Simulation summary

compound  space group  method  remark  result
Sb₂O₄(SO₄)  No. 13  HSE06  -  unit-cell volume (Z = 2) 298.5 Å³
Y3Ga2AlN6  Cm  SevenNet-l3i5+D3(BJ) (machine-learned potential)  -  cell volume V 342.8 Å³; number of atoms in the cell 24
BaSrBiTaO₆  No. 146  r2SCAN+D3(BJ)-ATM  -  unit-cell volume (hexagonal axes) 457.6 Å³; number of atoms in the cell 30; volume per atom 15.25 Å³
ThGe₂As₄  No. 66  r2SCAN  -  unit cell volume (28 atoms) 690.8 Å³
SrIr2Zn2  I4/mmm  r2SCAN  -  unit cell volume (10 atoms) 191.2 Å³
NiCuZn  No. 151  r2SCAN  -  cell volume 104.2 Å³; number of formula units Z 3
BaMgO₂  No. 62  r2SCAN  -  volume of the unit cell (Z = 4) 238.6 Å³
Rh₄ZnSi₂  No. 123  r2SCAN  -  cell volume V (7 atoms) 94.50 Å³; volume per atom 13.50 Å³
anatase-type tin dioxide  No. 141  r2SCAN  -  volume of the unit cell 163.2 Å³; number of formula units Z 4
In2Sn2O5  P2/c  r2SCAN+rVV10  -  volume of the unit cell (Z = 2) 294.1 Å³
Re₂Ag  No. 69  r2SCAN+rVV10  -  unit cell volume (12 atoms) 187.9 Å³; volume per atom 15.66 Å³
Ta₅Al₂C₃  No. 166  SevenNet-l3i5 (machine-learned potential)  -  unit cell volume (hexagonal axes) 415.8 Å³; number of formula units Z 3
CdHg3Br8  Pmm2  LDA  -  unit cell volume 365.3 Å³; number of formula units Z 1
Nb₃W₂  No. 69  HSE06  -  volume of the unit cell (20 atoms) 337.6 Å³
HfNb2TiO8  Pm  PBEsol  -  unit-cell volume 138.4 Å³; number of atoms in the cell 12; volume per atom 11.53 Å³
RbKHgSe  No. 216  r2SCAN+rVV10  -  unit cell volume (16 atoms) 514.9 Å³
Rb₃SeO₄F  No. 140  PBEsol  -  unit cell volume 680.8 Å³; number of atoms in the cell 36
Ta₅Zn  No. 189  r2SCAN  -  cell volume V (6 atoms) 106.5 Å³
RaEuO₂  No. 166  r2SCAN  -  unit-cell volume (hexagonal axes, 12 atoms) 231.2 Å³; volume per atom 19.27 Å³
TiGeAs₂O  No. 4  MACE-MPA-0 (machine-learned potential)  doubtful: it relaxed to a cell whose proportions differ from the given one's by over 8%  unit cell volume (Z = 2) 227.9 Å³
InAuO  No. 67  PET-MAD-S 1.6 (machine-learned potential)  -  volume of the unit cell 241.9 Å³; number of atoms in the cell 12
CdZn₂S₂Se  No. 119  Stillinger-Weber (force field)  -  volume of the unit cell 270.6 Å³; number of atoms in the cell 12
ScNbS₄  No. 10  PBE+D3(BJ)  -  unit cell volume 118.5 Å³; number of atoms in the cell 6
Ba₂TaRuO₆  No. 123  PBEsol  -  unit cell volume 131.6 Å³; number of formula units Z 1